Computed values

| Formula | Symmetry | Case | Theory | Remark | Result |
|---|---|---|---|---|---|
| Cu(001)/La₂SiO₅(100) stack | - | - | r2SCAN+rVV10 | - | vertical distance across the interface 2.24 Å |
| CuInHfS4 | Imma | - | r2SCAN | - | CBM effective mass 0.38 m₀ |
| triclinic VPd₅Pt₅ | #1 | - | r2SCAN | - | computed band gap 0.0 eV |
| rhombohedral Sb₂Te₂S | #166 | - | HSE06 | - | computed Eg^dir 0.46 eV; bandgap calculated with spin–orbit coupling (SOC) 0.15 eV; computed lowest direct energy gap with spin–orbit effects 0.15 eV |
| tetragonal K₂SrNp₂O₇ | #139 | - | r2SCAN | - | me* (DOS) 5.4 m₀; effective conduction band density of states (300 K) 3.1e+20 cm^-3; ΔE to next CB (same spin) 0.00 eV; effective hole mass 2.9 m₀; valence band DOS mass 3.6 m₀; effective density of states in the valence band at 300 K 1.7e+20 cm^-3 |
| brownmillerite Sr₂ScGaO₅ | - | free holes | HSE06 + SOC | - | Seebeck coefficient at 900 K and a carrier concentration of 1e+18 cm⁻³ 741 uV/K; Seebeck coefficient at 900 K and a carrier concentration of 1e+19 cm⁻³ 542 uV/K; Seebeck coefficient at 900 K and a carrier concentration of 1e+20 cm⁻³ 345 uV/K; Seebeck coefficient at 900 K and a carrier concentration of 1e+21 cm⁻³ 153 uV/K |
| hexagonal ScCu₂Ga | #194 | - | r2SCAN | - | Sc 3d orbital occupancy per atom 1.9; centroid of the occupied Sc 3d PDOS (EF = 0) -2.18 eV; Cu 3d orbital occupancy per atom 9.7; centroid of the occupied Cu 3d PDOS (EF = 0) -3.54 eV; Ga 4s orbital occupancy per atom 1.3; centroid of the occupied Ga 4s PDOS (EF = 0) -6.92 eV |
| tetragonal Hf₂MoIn | #123 | - | r2SCAN | - | modulus of rigidity 61 GPa; modulus of elasticity 158 GPa |
| (100)-oriented tetragonal AgCd₂GaS₄ surface | #121 | film 11.5 angstroms in thickness | HSE06 | - | surface electron affinity (EA) 4.8 eV |
| tetragonal MgSc₂Se₄ | #121 | - | LDA | - | reciprocal of the direction-averaged inverse hole effective mass 1.355 m₀; GH 7.79 GPa; VRH Young's modulus 21.32 GPa; elastic stiffness coefficient c11 32.06 GPa; elastic stiffness coefficient c12 27.06 GPa |
| Ca2LaCu2Al7 | R-3m | - | r2SCAN | - | (ρλ)_max (worst transport axis) 28.3 ×10⁻¹⁶ Ω m² |
| monoclinic AgZnGaS₃ | #8 | S monovacancy (VS), Wyckoff position 2a at (0.5, 0, 0.7), chemical potentials most favourable to the defect | r2SCAN with HSE06 band edges | further charges may be stable | formation energy in the +2 charge state with the Fermi level at the valence band maximum 0.77 eV; formation energy in the 0 charge state with the Fermi level at the valence band maximum 1.45 eV |